Task: estimate the r²SCAN result for a neutral Ca vacancy in Ca4Al2Si2O11 [C2] (site 2a at 0 0 0, Ca-rich).
Answer: formation energy 8.4 eV

Task: estimate the DFT-LDA result for a neutral vacant F site (Va_{F}) in rhombohedral RbBiF₆ [R3̄] (24-atom cell, from the pure elements) (remark: doubtful: it includes the strain energy of another functional's geometry).
Answer: formation energy 2.1 eV

Task: estimate the WC result for a neutral vacant Ba site (Va_{Ba}) in hexagonal BaCuSn [P6₃/mmc] (24-atom cell, from the pure elements) (remark: doubtful: it includes the strain energy of another functional's geometry).
Answer: formation energy 4.0 eV

Q: What does r²SCAN give for a neutral Cr-on-Zr antisite defect (Cr_{Zr}) (site 3 of 3) in rhombohedral Zr₆CrN₇ [R3̄m] (42-atom cell, from the pure elements)?
A: The formation energy is 2.9 eV.

Task: estimate the r²SCAN result for a neutral vacant Pt site (Va_{Pt}) in fluorite-type PtSn₂ (Pt-rich).
Answer: formation energy 2.0 eV

Task: estimate the HSE result for a neutral Bi-on-Sn antisite in In9Sn2Bi [P4/mmm] (24-atom cell, from the pure elements) (remark: doubtful: it includes the strain energy of another functional's geometry).
Answer: formation energy 0.0 eV

Q: What does r²SCAN give for a neutral vacant La site (Va_{La}) in orthorhombic LaNiSn [Pnma] (La-rich)?
A: The formation energy is 2.9 eV.

Task: estimate the GGA-PBEsol result for a neutral Fe-on-Ni antisite defect (Fe_{Ni}) in tetragonal Fe₉Pt₂Ni [P4/mmm] (48-atom cell, from the pure elements).
Answer: formation energy 0.3 eV